Computed values

TiRuRhAl in F-43m, mobile electrons
functional: HSE06 with spin–orbit coupling
Seebeck coefficient at 900 K (doping 1e+18 per cm³): 30 μV/K
Seebeck coefficient at 900 K (doping 1e+19 per cm³): -115 μV/K
Seebeck coefficient at 900 K (doping 1e+20 per cm³): -320 μV/K
Seebeck coefficient at 900 K (doping 1e+21 per cm³): -148 μV/K

Ba2CeMoO6 in I4/m
functional: r2SCAN+U shifted to the HSE06 gap
refractive index at long wavelengths: 2.41
electronic permittivity: 5.80
refractive index at 589 nm: 1.82
birefringence at long wavelengths: 0.037
birefringence at 589 nm: 0.756
onset of direct absorption at 1 per μm: 1.48 eV

PuOCl4 in I4/m
functional: r2SCAN+rVV10
distance to the next valence band of its spin: 0.28 eV

ZrNbRu2 in P4/mmm
functional: r2SCAN meta-GGA
states at the Fermi level: 0.73 per eV per atom

K3Mg3Mn2Zn7P9 in Cm
functional: r2SCAN meta-GGA
net moment: 0.00 μB per atom

YCu8Ga4 in I4/mmm
functional: r2SCAN meta-GGA
volume: 13.8 Å³ per atom

YSc3In2N6 in Amm2, -3.6% biaxial strain in the (001) plane, other dimensions held
functional: vdW-DF-cx
remark: doubtful
hole mass (harmonic mean over directions): 0.491 m_e

MgSi7As2 in I-4m2
functional: HSE06 hybrid DFT
calculated least direct gap: 0.70 eV
calculated band gap with spin-orbit coupling: 0.68 eV

LiMn10As4Te4 in P-42m
functional: r2SCAN meta-GGA
volume: 23.7 Å³ per atom

CuZn3 in Pmmn
functional: r2SCAN meta-GGA
nearest neighbours (Cu–Zn): 2.60 Å

Ti4Ni5Ga in P4/mmm
functional: HSE06 hybrid DFT
remark: doubtful: it includes the strain energy of another functional's geometry
energy of formation: -0.36 eV per atom

Bi2(SO4)3 (20-1) surface in C2/c, O termination above O and 2 O
functional: r2SCAN meta-GGA
filled surface states above valence top: 0.31 eV
empty surface states below conduction bottom: 0.30 eV
tensile surface stress averaged over directions: 0.6 N/m

GaSe2 in P1, self-localized hole
functional: r2SCAN+rVV10
remark: no self-trapped carrier was found
trapping energy: 0.00 eV

Ca5AgGa4 in P4/mmm
functional: r2SCAN meta-GGA
elastic constant (C11): 63.0 GPa
elastic constant (C12): 31.5 GPa
elastic constant (C13): 31.4 GPa
elastic constant (C33): 63.5 GPa
elastic constant (C44): 38.4 GPa
elastic constant (C66): 41.5 GPa

Cs2TiO3 (001) surface in Cmce
functional: r2SCAN meta-GGA
surface energy: 0.25 J/m²

CoAl(BO3)2 in P2/c, temperature: 300, grain: 20
functional: r2SCAN meta-GGA
lattice thermal conductivity along c at 300 K by the Boltzmann equation in r2SCAN: 43.85 W/(m K)